Computed values

cubic Ca₂RuH₆ in Fm3̄m, #225 by PBEsol => volume of the conventional unit cell (Z = 4) 361.3 Å³
orthorhombic GeS in Pnma, #62 by r2SCAN+rVV10 => volume of the conventional unit cell (8 atoms) 168.6 Å³
orthorhombic K₂ZrO₃ in Cmcm, #63 by r2SCAN => volume of the conventional unit cell (24 atoms) 430.6 Å³, volume per atom 17.94 Å³
K3Cl2I in P-3m1 by HSE06 => volume of the conventional unit cell 216.5 Å³, number of formula units Z 1
Sr2BiAmO6 in P21/c by r2SCAN => volume of the conventional unit cell 312.8 Å³, number of atoms in the cell 20, volume per atom 15.64 Å³
RuIr2Co2 in I4/mmm by PBEsol => volume of the conventional unit cell 125.4 Å³, number of atoms in the cell 10
tetragonal Ni₅Ga₂Si in I4/mmm, #139 by PBEsol => volume of the conventional unit cell (Z = 2) 178.2 Å³
tetragonal NiAg in P4/mmm, #123 by PBEsol => volume of the conventional unit cell (Z = 1) 26.89 Å³
hexagonal LaNdAl₆ in P6̄m2, #187 by r2SCAN => volume of the conventional unit cell (Z = 1) 174.3 Å³
trigonal Ba₃Fe₂PbO₉ in P3̄m1, #164 by HSE06 (remark: not the ground state) => volume of the conventional unit cell (15 atoms) 199.1 Å³, volume per atom 13.27 Å³
trigonal Ti₃HfAl₂C₂ in P3m1, #156 by PBEsol => volume of the conventional unit cell 114.5 Å³, number of atoms in the cell 8
orthorhombic YLaAl₂Si₂ in Imm2, #44 by PET-OMat-S (machine-learned potential) => volume of the conventional unit cell (12 atoms) 260.2 Å³
orthorhombic Ag₂HgSiS₄ in Pmn2₁, #31 by HSE06 => volume of the conventional unit cell 360.9 Å³, number of formula units Z 2
rhombohedral LaNi₂Ga in R3̄m, #166 by r2SCAN-L => volume of the conventional unit cell (hexagonal axes) 219.5 Å³, number of formula units Z 3
hexagonal ZrPdNiAl in P6̄m2, #187 by PBEsol => volume of the conventional unit cell (8 atoms) 124.5 Å³, volume per atom 15.56 Å³
triclinic GaPOSe₂S in P1, #1 by MACE-MPA-0 (machine-learned potential) => volume of the conventional unit cell 146.2 Å³, number of formula units Z 1, volume per atom 24.36 Å³
rhombohedral Ti₈C₄N in R3̄m, #166 by r2SCAN => volume of the conventional unit cell (hexagonal axes) 474.2 Å³, number of atoms in the cell 39
rhombohedral BiAlSb₂S₆ in R3m, #160 by r2SCAN+D3(BJ)-ATM => volume of the conventional unit cell (hexagonal axes, Z = 3) 698.7 Å³, volume per atom 23.29 Å³
cubic CaPdCu₄ in F4̄3m, #216 by HISS => volume of the conventional unit cell (24 atoms) 360.3 Å³
RbSbS2 in P-1 by r2SCAN => volume of the conventional unit cell 488.5 Å³, number of atoms in the cell 16
beta-LiAl in Fd3̄m, #227 by PBEsol+D3(BJ) => volume of the conventional unit cell (Z = 8) 242.1 Å³
rhombohedral In₄Al₃P₂As₅ in R3m, #160 by r2SCAN => volume of the conventional unit cell (hexagonal axes, Z = 3) 1059 Å³
RuPtCoNi5 in P4/mmm by HSE06 => volume of the conventional unit cell 97.96 Å³, number of formula units Z 1
hexagonal LaCd₂ in P6/mmm, #191 by PBE => volume of the conventional unit cell 81.54 Å³, number of formula units Z 1